According to DFT (r2SCAN), NbTiCP (P6₃mc) has a unit cell volume (Z = 2) of 104.6 Å³.
At the PET-OMAD-S (machine-learned potential) level, SrCa₂P₂O₈ (R3̄m) shows a unit cell volume (hexagonal axes, 39 atoms) of 455.8 Å³ and a volume per atom of 11.69 Å³.
According to r2SCAN+rVV10, LiBeP (P4/nmm) has a unit cell volume of 77.88 Å³ and a number of formula units Z of 2.
At the DFT-PBEsol level, AlGaAs₂ (P4̄m2) shows a unit cell volume of 182.6 Å³ and a number of atoms in the cell of 8.
According to DFT-PBE, Si₃GeTa₂ (F222) has a unit cell volume of 397.7 Å³ and a number of formula units Z of 4.
According to DFT (r2SCAN), Cr₂MnO₆ (P4₂/mnm) has a unit cell volume (Z = 2) of 168.1 Å³ and a volume per atom of 9.340 Å³.
At the DFT-PBE level, Zr₃CN (R3c) shows a unit cell volume (hexagonal axes, 30 atoms) of 451.0 Å³ and a volume per atom of 15.03 Å³.
According to DFT (r2SCAN), rocksalt common salt has a unit cell volume (Z = 4) of 176.4 Å³.
At the Stillinger-Weber (force field) level, Zn₅Cd₃S₆Se₂ (P3m1) shows a unit cell volume of 356.2 Å³, a number of formula units Z of 1 and a volume per atom of 22.26 Å³.
At the HSE06+D3 level, Hf2S4Br3Cl (P1) shows a unit cell volume (10 atoms) of 259.8 Å³ and a volume per atom of 25.98 Å³.
At the r2SCAN+rVV10 level, TaAu₃Te₄ (P4̄3m) shows a unit cell volume of 240.6 Å³, a number of formula units Z of 1 and a volume per atom of 30.08 Å³.
According to DFT (r2SCAN), ZnMgO₂ (Pmc2₁) has a unit cell volume of 94.48 Å³ and a number of formula units Z of 2.